Computed values

PBEsol+DMFT run on ZrIrCoAl in F-43m, +2.4% biaxial strain in the (001) plane, other dimensions held finished: coefficient of the T-linear term in the electronic heat capacity = 23.168 mJ/(mol K²)
PBEsol+DMFT run on Ti2InGa in P4/mmm, tetragonal finished: coefficient of the T-linear term in the electronic heat capacity = 10.232 mJ/(mol K²)
PBEsol+DMFT run on Rh2AgGe in P4/mmm, tetragonal finished: coefficient of the T-linear term in the electronic heat capacity = 6.620 mJ/(mol K²)
PBEsol+DMFT run on Cr5Ir in P4/mmm, tetragonal finished: coefficient of the T-linear term in the electronic heat capacity = 29.652 mJ/(mol K²)
PBEsol+DMFT run on C15 YNi2 finished: coefficient of the T-linear term in the electronic heat capacity = 3.255 mJ/(mol K²)
PBEsol+DMFT run on Co2AuCu in P4/mmm, tetragonal finished: coefficient of the T-linear term in the electronic heat capacity = 163.52 mJ/(mol K²)
PBEsol+DMFT run on TiCoGe in P-62m, at 2.5 GPa finished: coefficient of the T-linear term in the electronic heat capacity = 8.349 mJ/(mol K²)
PBEsol+DMFT run on Hf2VSe4Te2 in C2/m, monoclinic, at a pressure of 3 GPa finished: coefficient of the T-linear term in the electronic heat capacity = 52.083 mJ/(mol K²)
PBEsol+DMFT run on Ta2NbC3 in P-3m1, trigonal, (10-10)-oriented surface, film thickness 8.2 Å finished: coefficient of the T-linear term in the electronic heat capacity = 3.930 mJ/(mol K²)
PBEsol+DMFT run on TaMoSi in Pnma, orthorhombic, (100)-oriented surface, film thickness 3.4 Å finished: coefficient of the T-linear term in the electronic heat capacity = 5.031 mJ/(mol K²)
PBEsol+DMFT run on CuO2F in C222_1, orthorhombic, -3% (001) biaxial strain finished: coefficient of the T-linear term in the electronic heat capacity = 2.576 mJ/(mol K²)
PBEsol+DMFT run on D022 VPd3 in I4/mmm, tetragonal, +3% shear deformation between [100] and [001] finished: coefficient of the T-linear term in the electronic heat capacity = 15.764 mJ/(mol K²)